formula & symmetry & theory & remark & mixing enthalpy with respect to R-3m LaFe2Si and R-3m LaFe2Ge [meV/atom] & Poisson's ratio (Hill) & polycrystalline longitudinal sound velocity [km s⁻¹] & transverse acoustic velocity vT in polycrystalline form [km s⁻¹] & Debye temperature (elastic) [K] \\
\hline
La3Fe6SiGe2 & C2/m & DFT (PBEsol) & doubtful: it relaxed to a cell whose proportions differ from the given one's by over 8% & -1.222 & 0.318 & 4.858 & 2.511 & 318.6 \\